Calculated properties

Ba3ZnCdSb4 (space group Cm) / PET-OMat-S (machine-learned potential) / G_VRH 17.03 GPa / modulus of elasticity (Hill average) 42.98 GPa / highest zone-center phonon frequency of the computed cell 167.2 cm⁻¹ / mixing energy relative to Ba3Zn2Sb4 and Ba3Cd2Sb4 in the C2/m structure 5.206 meV/atom / Voigt-Reuss-Hill Poisson ratio ν_VRH 0.262 / aggregate compressional wave velocity VP 3.061 km/s
MgSbAsO6 (space group P-31c) / r2SCAN meta-GGA / formation energy from the elements -1.81 eV atom⁻¹
tetragonal HfMoRhZr (space group P4mm, tetragonal) / r2SCAN meta-GGA / electric field gradient Vzz at Hf 2.26 ×10²¹ V/m² / (Vxx − Vyy)/Vzz at the Hf site 0.00 / Hf NQCC (absolute value) 184 MHz / highest pure quadrupole resonance frequency of hafnium 39.5 MHz / electric field gradient Vzz at Zr -0.06 ×10²¹ V/m² / (Vxx − Vyy)/Vzz at the Zr site 0.00
orthorhombic BiO5Rh2 (space group Cmcm, orthorhombic) / HSE06 hybrid DFT / calculated bandgap energy 0.00 eV
orthorhombic Cu2InZr2 (space group Cmmm, orthorhombic) / r2SCAN meta-GGA / ħω_p 3.13 eV / rms electron group velocity at EF 3.59 ×10⁵ m/s / product of electrical resistivity ρ and carrier mean free path λ 19.6 ×10⁻¹⁶ Ω m² / minimum plasma energy ħω_p 2.20 eV / largest principal value of ωp 3.90 eV / product of bulk resistivity and mean free path (ρ0λ) along the optimal axis 12.3 ×10⁻¹⁶ Ω m²
orthorhombic NaRb2Se4V (space group Fddd, orthorhombic) / r2SCAN+rVV10 / ΔE_hull 31 meV/atom / cohesive energy of the solid 3.49 eV atom⁻¹ / density ρ 3.56 g cm⁻³
tetragonal La2MoO6 (space group I4_1/acd, tetragonal), holes / r2SCAN + spin-orbit coupling / thermopower at 900 K for a doping level of 1e+18 cm⁻³ 834 uV/K / thermopower at 900 K for a doping level of 1e+19 cm⁻³ 636 uV/K / thermopower at 900 K for a doping level of 1e+20 cm⁻³ 437 uV/K / thermopower at 900 K for a doping level of 1e+21 cm⁻³ 237 uV/K
cubic CoSe2 (space group Pa-3) / rev-vdW-DF2 / magnetic moment 0.03 μB per atom
hexagonal AsTi2 (space group P-62m, hexagonal) / LAK (remark: doubtful: the average over energy may be far from the value at the Fermi level itself, and can even change the other way) / N(E) within ~0.2 eV of EF 1.142 states/eV per atom
orthorhombic Bi2MoO6 (space group Cmce, orthorhombic) / r2SCAN meta-GGA / mh* along c 1.8 m₀ / b-axis hole effective mass 1.9 m₀ / hole effective mass along a 2.7 m₀
Nb2MnSi3 (space group P63/mmc) / r2SCAN meta-GGA / site-resolved magnetic moment (Mn) 1.23 μ_B
monoclinic Cd2Na4O10Si3 (space group C2/c, monoclinic) / HSE06 hybrid DFT / calculated bandgap energy 4.47 eV
fergusonite dysprosium niobate, at 600 K / r2SCAN meta-GGA / phonon frequency below which 50% of the heat is carried for a grain size of 100 nm 83 cm⁻¹ / phonon frequency below which 90% of the heat is carried for a grain size of 100 nm 409 cm⁻¹
monoclinic CuGaSTe (space group Cc, monoclinic) / r2SCAN meta-GGA / ΔE_hull 40 meV/atom / cohesive energy of the solid 3.48 eV atom⁻¹ / density ρ 5.38 g cm⁻³ / heat of formation with spin-orbit effects included -0.484 eV atom⁻¹
orthorhombic Ge2InPd8 (space group Immm, orthorhombic) / r2SCAN meta-GGA / optical reflectivity R at 450 nm 57 % / optical reflectivity R at 550 nm 62 % / optical reflectivity R at 633 nm 63 % / optical reflectivity R at 650 nm 63 %
monoclinic GeO5Pb3 (space group P2_1, monoclinic), holes / r2SCAN + spin-orbit coupling / thermopower at 600 K for a doping level of 1e+18 cm⁻³ 695 uV/K / thermopower at 600 K for a doping level of 1e+19 cm⁻³ 497 uV/K / thermopower at 600 K for a doping level of 1e+20 cm⁻³ 303 uV/K / thermopower at 600 K for a doping level of 1e+21 cm⁻³ 130 uV/K